{"formula": "AuSn2 with 2 of 8 Au atoms replaced by Ni and 2 of 16 Sn atoms by Pb", "xc": "r2SCAN meta-GGA", "volume change on forming from the elements [%]": 0.359, "heat of formation [eV/atom]": -0.142, "energy above competing phases [eV/atom]": 0.032}
{"formula": "orthorhombic Rh2CoFe3", "sg": "Cmmm", "xc": "r2SCAN meta-GGA", "energy above hull [meV/atom]": 16, "cohesive energy [eV/atom]": 5.15, "states at Fermi level [per eV per atom]": 0.72, "unenhanced Sommerfeld coefficient [mJ/(mol K²)]": 10.14, "density [g/cm³]": 9.36}